According to r2SCAN+rVV10, orthorhombic CuAlTeS (space group I212121, No. 24) has a density of 4.65 g/cm³, an energy above competing phases of 70 meV/atom and a cohesive energy of 3.98 eV/atom. According to r2SCAN+rVV10 shifted to the HSE06 gap, C14H10Cl4Fe2N8 (space group P21/c) has an onset of direct absorption at 1 per μm of 3.00 eV, a calculated onset above band gap of 0.05 eV, an onset of direct absorption at 10 per μm of 3.46 eV, a direct absorption at 589 nm of 0.00 per μm and an efficiency of an ideal solar cell 0.5 μm thick by direct absorption of 4.4 %. According to r2SCAN+rVV10, monoclinic Cs2CaAg2(SCN)6·2H2O (space group P21/c, No. 14) has an energy above hull of 158 meV/atom, a cohesive energy of 4.56 eV/atom and a density of 2.71 g/cm³. According to r²SCAN, Al on Ga's site next to Cl on O's site in β-Ga2O3 (space group C2/m) has a binding energy (positive if they attract) (Al_Ga(0) + Cl_O(+1) → Al_Ga–Cl_O(+1)) of -0.06 eV. According to r²SCAN, trigonal CuAlW2O8 (space group P-3m1, No. 164) has an onset of strong absorption (10 per μm) of 2.248 eV, a reflectance at 589 nm of 19.46 %, a refractive index at 589 nm of 2.563, an extinction coefficient at 589 nm of 0.183, a refractive index at 193 nm of 1.940 and an extinction coefficient at 193 nm of 0.748. According to r²SCAN, Ag3AlF6 (space group Fm-3m) has a mean Bader charge (Ag) of 0.82 e, a mean Bader charge (Al) of 2.63 e and a mean Bader charge (F) of -0.85 e. At the r²SCAN level, monoclinic Hf2Cr3Co (space group C2/m, No. 12) (remark: metallic, and in good metals electrons carry most of the heat) shows a bulk over shear modulus of 1.77, a longitudinal sound speed of 4.44 km/s, a transverse sound speed of 2.52 km/s, a mean sound speed of 2.80 km/s, a Debye temperature of 337 K and a minimum lattice thermal conductivity of 0.86 W/(m K). According to r2SCAN+rVV10, triclinic Cu2AuF8 (space group P-1, No. 2) (at a temperature of 300 K) has a lattice thermal conductivity within one 100 nm grain (a) of 2.5 W/(m K), a lattice thermal conductivity within one 100 nm grain (b) of 2.6 W/(m K) and a lattice thermal conductivity within one 100 nm grain (c) of 2.2 W/(m K). According to r²SCAN, tetragonal Ba3ScZn4 (space group P4/mmm, No. 123) has a calculated band gap of 0.0 eV. At the r²SCAN level, tetragonal Ni4PdPt4 (space group I4/mmm, No. 139) shows a states at Fermi level with spin-orbit coupling of 0.86 per eV per atom. According to diffusion Monte Carlo on cohesion (with LDA's fixed nodes), beta-silicon nitride has a cohesive energy by diffusion Monte Carlo of 6.12 eV per atom. When Si3N4 (hexagonal) is measured, the cohesive energy is 5.93 eV per atom (atomization energy from thermochemical data at 298 K). At the GGA-PBEsol level, triclinic Cd2MgZn3S2Se4 (space group P1, No. 1) (remark: doubtful) shows a mean electronic relative permittivity of 6.585 and a long-wavelength refractive index (mean over directions) of 2.566.